Calculated properties

Q: What does mTASK give for MgMnSe2 (P-4m2) (+2% biaxial strain in the (001) plane, other dimensions held) (remark: doubtful: the cells may be in different spin or electronic states, so their differences needn't come from the stated change)?
A: The electron band mass is 0.22 m_0.

Task: estimate the vdW-DF-cx result for Sc8Se7S5 (C2) (remark: doubtful: it includes the strain energy of another functional's geometry).
Answer: formation energy per atom -1.88 eV atom⁻¹

Q: What does r²SCAN + spin-orbit coupling give for VFe4Co (P4/mmm)?
A: The mL(V) with spins along the c direction is -0.023 μ_B, the mL(Co) with spins along the c direction is 0.061 μ_B, the orbital contribution to the V magnetic moment with spins oriented along the a axis is -0.026 μ_B and the orbital contribution to the Co magnetic moment with spins oriented along the a axis is 0.063 μ_B.

Task: estimate the DFT (r2SCAN) result for Cu2WO5 (C2/m).
Answer: elastic stiffness C44 16.2 GPa, elastic stiffness C55 48.6 GPa, elastic stiffness C66 24.0 GPa, elastic stiffness C15 26.1 GPa, elastic stiffness C25 25.4 GPa and elastic stiffness C35 55.8 GPa

Q: What does DFT (r2SCAN) give for V5W4Al (P4/mmm)?
A: The calculated band gap is 0.00 eV.

Task: estimate the DFT (r2SCAN) result for SrHAsO4·H2O (Pbca).
Answer: electron m* (∥ b) 0.49 m_0, conduction-band effective mass along c 0.50 m_0 and electron m* (∥ a) 0.50 m_0

Task: estimate the DFT (r2SCAN) result for LaRhGa2 (Cmcm).
Answer: electric field gradient (EFG) Vzz at gallium nuclei 6.12 ×10²¹ V/m², quadrupole asymmetry parameter for gallium 0.10, absolute value of eQV_zz/h at the gallium nucleus 25.3 MHz and highest zero-field quadrupole resonance frequency of the Ga nuclei 12.7 MHz

Q: What does DFT (r2SCAN) give for CaTiIr2 (P4/mmm)?
A: The ε2^inter(0.5 eV) is 29, the ε2^inter(0.75 eV) is 21, the ε2^inter(1 eV) is 20, the ε2^inter(1.25 eV) is 21, the ε2^inter(1.5 eV) is 28 and the ε2^inter(2 eV) is 16.

Q: What does DFT (r2SCAN) give for Sm3ReO7 (Amm2)?
A: The ratio of bulk modulus to shear modulus is 1.98, the speed of sound (longitudinal) is 5.20 km s⁻¹, the speed of sound (transverse waves) is 2.85 km s⁻¹, the average sound velocity is 3.18 km s⁻¹, the θD is 396 K and the κL,min is 1.1 W/mK.

Q: What does r²SCAN+rVV10 give for amorphous In56Ga24Zn20 oxide (remark: a learned potential made the glass; this method failed its lab check; its conductivities tend to be low)?
A: The Allen-Feldman thermal conductivity at 100 K is 0.456 W/mK, the Allen-Feldman thermal conductivity at 150 K is 0.589 W/mK, the Allen-Feldman thermal conductivity at 200 K is 0.678 W/mK, the Allen-Feldman thermal conductivity at 250 K is 0.739 W/mK, the Allen-Feldman thermal conductivity at 400 K is 0.832 W/mK and the Allen-Feldman thermal conductivity at 500 K is 0.859 W/mK.

Task: estimate the PET-OMat-S (machine-learned potential) result for D022 niobium trialuminide (-0.5% uniaxial strain along [100]).
Answer: frequency of the lowest Γ-point optical mode (negative values denote imaginary frequencies) 175.8 1/cm

Q: What does DFT (r2SCAN) give for Ti2InS (R3m)?
A: The volume per atom is 17.7 Å³/atom.